Computed values

With PBEsol, we obtain for Co2Pt8ZnCd (space group I4/mmm) (at 5 GPa) a magnetic moment of 0.44 μB per atom.
With r2SCAN, we obtain for CrCo4 (space group I4/m) a magnetic moment of 0.88 μB per atom.
Calculations on La2TbAg (space group Imm2) with PBEsol (remark: not the ground state) yield a magnetic moment of 1.54 μB per atom.
Calculations on In(SeO₄)(OH) (space group Pnma) with r2SCAN yield a magnetic moment of 0.00 μB per atom.
With r2SCAN, we obtain for RuCo₄Ni₅ (space group P3m1) a magnetic moment of 1.07 μB per atom.
Calculations on MgRhPdSb (space group P4/nmm) with r2SCAN yield a magnetic moment of 0.00 μB per atom.
With r2SCAN, we obtain for GeMoO4 (space group I41md) a magnetic moment of 0.33 μB per atom.
With r2SCAN, we obtain for Sr₂ZnSbO₆ (space group P2₁/c) a magnetic moment of 0.10 μB per atom.
Calculations on BaZnGa (space group P6/mmm) with r2SCAN yield a magnetic moment of 0.00 μB per atom.
Calculations on PdNiF₆ (space group R3̄) (strained +2.25% in shear between [0001] and [112̄0]) with WC yield a magnetic moment of 0.25 μB per atom. In experiments on unstrained PdNiF6 (LiSbF6 type, R-3), the saturation moment per atom is 0.177 μB (4.2 K, magnetization vs 1/H).
Calculations on La2Fe2In (space group Immm) with r2SCAN yield a magnetic moment of 0.00 μB per atom.
Calculations on YMnFeGe2 (space group I-4m2) with PBEsol yield a magnetic moment of 0.59 μB per atom.
With PBE0, we obtain for BaSrSiO3(CN2) (space group R3c) a magnetic moment of 0.00 μB per atom.
With r2SCAN, we obtain for GdZnTl (space group P6₃/mmc) a magnetic moment of 2.50 μB per atom.
Calculations on Ni₁₃Zn₃ (space group I4/mmm) with r2SCAN yield a magnetic moment of 0.44 μB per atom.
Calculations on Mn₃GeC (space group Pm3̄m) with r2SCAN yield a magnetic moment of 0.00 μB per atom.
With r2SCAN, we obtain for SrLaNb₂O₈ (space group I4̄) a magnetic moment of 0.08 μB per atom.
Calculations on Y₃AgZn₃ (space group C2/m) with r2SCAN yield a magnetic moment of 0.15 μB per atom.
Calculations on CuZn₃O₃ (space group Cmc2₁) with r2SCAN yield a magnetic moment of 0.00 μB per atom.
Calculations on ScFeNiP₂ (space group I4̄m2) with r2SCAN yield a magnetic moment of 0.32 μB per atom.
With r2SCAN, we obtain for LaRu₂P (space group Cmcm) a magnetic moment of 0.00 μB per atom.
Calculations on Hf₂Co₃Si (space group P6₃/mmc) with r2SCAN yield a magnetic moment of 0.00 μB per atom.
With r²SCAN+U+rVV10, we obtain for Na2MnBr6 (space group P21/c) a magnetic moment of 0.33 μB per atom.
Calculations on VCrP₂ (space group P3̄m1) with r2SCAN yield a magnetic moment of 0.00 μB per atom.